DFT results

| Formula | Space group | Method | ⟨ε_2^inter⟩ (800–2500 nm) |
|---|---|---|---|
| tetragonal Rh4In3Ga | No. 123 | r2SCAN meta-GGA | 25 |
| rhombohedral Pd6PtSi | No. 148 | r2SCAN meta-GGA | 50 |
| tetragonal Ta5Cu4Ge4 | No. 87 | r2SCAN meta-GGA | 37 |
| monoclinic Ir3PdGe4 | No. 6 | r2SCAN meta-GGA | 14 |
| SrNiSi | P21/c | r2SCAN meta-GGA | 28 |
| orthorhombic Sr2Ga5Ge | No. 63 | r2SCAN meta-GGA | 31 |
| tetragonal Zr2TiPtN | No. 123 | r2SCAN meta-GGA | 28 |
| rock-salt NdSe | No. 225 | r2SCAN+rVV10 | 1.2 |
| monoclinic Mg2MnTaN4 | No. 10 | r2SCAN meta-GGA | 3.1 |
| tetragonal ScNiCu2 | No. 139 | r2SCAN meta-GGA | 12 |
| tetragonal ScPd15Zn4 | No. 123 | r2SCAN meta-GGA | 40 |
| tetragonal Sr2Pt4AgIn3 | No. 115 | r2SCAN meta-GGA | 41 |
| monoclinic Pd2Pt3Sn2 | No. 12 | r2SCAN meta-GGA | 30 |
| BaSrRh2N2 | P-4m2 | r2SCAN meta-GGA | 9.4 |
| tetragonal Pd5CdP | No. 123 | r2SCAN meta-GGA | 35 |
| hexagonal MgRu6As4 | No. 187 | r2SCAN meta-GGA | 40 |
| tetragonal Mg2AuGe | No. 123 | r2SCAN meta-GGA | 24 |
| tetragonal TaV2Mn3 | No. 123 | r2SCAN meta-GGA | 44 |
| Y2AlSn | P21/m | r2SCAN meta-GGA | 19 |
| tetragonal Sr2PdGa7 | No. 115 | r2SCAN meta-GGA | 29 |
| tetragonal Fe2PtCu | No. 123 | r2SCAN meta-GGA | 39 |
| tetragonal Sc3MgZn4 | No. 139 | r2SCAN meta-GGA | 35 |
| tetragonal Pd12CuBi3 | No. 123 | r2SCAN meta-GGA | 56 |
| trigonal Nb3MnGa2C2 | No. 156 | r2SCAN meta-GGA | 34 |
| tetragonal CaW2Si2C | No. 123 | r2SCAN meta-GGA | 21 |
| hexagonal Sc4C2SbSe | No. 187 | r2SCAN meta-GGA | 14 |
| Ti4HgCdN2 | P-6m2 | r2SCAN meta-GGA | 25 |
| monoclinic Ba2Au2Sb | No. 12 | r2SCAN+rVV10 | 12 |
| Zr6CBi | R-3 | r2SCAN meta-GGA | 37 |
| monoclinic Pd3Ag2As2 | No. 12 | r2SCAN meta-GGA | 38 |
| D1a MoNi4 | - | r2SCAN meta-GGA | 52 |
| tetragonal BaAgAu2Sn | No. 119 | r2SCAN meta-GGA | 28 |